Computed values

r²SCAN run on tetragonal bismuth chromium oxide Bi2CrO6 in P4_2/mnm finished: formation enthalpy = -1.3 eV per atom
r2SCAN+U run on Magnéli phase W10O29 finished: formation enthalpy = -2.2 eV per atom [experimental value: formation enthalpy -16200 kJ/mol for W20O58 (monoclinic)]
HSE06 run on Ba2Mg6Si2Ge in Imm2 (remark: doubtful: it includes the strain energy of another functional's geometry) finished: formation enthalpy = -0.3 eV per atom
r2SCAN+U+rVV10 run on tetragonal zinc cobalt iodide ZnCoI4 in I4_1/a finished: formation enthalpy = -0.5 eV per atom
r²SCAN run on orthorhombic scandium zinc boride Sc2ZnB6 in Pbam finished: formation enthalpy = -0.6 eV per atom
r²SCAN run on hexagonal intermetallic Tb2Ni6InAl9 in P6/mmm finished: formation enthalpy = -0.6 eV per atom
r²SCAN run on TbB3O6 in Pbcn finished: formation enthalpy = -3.0 eV per atom
r2SCAN+rVV10 run on AsSbSeTe2 in R3m (remark: doubtful: it includes the strain energy of another functional's geometry) finished: formation enthalpy = -0.1 eV per atom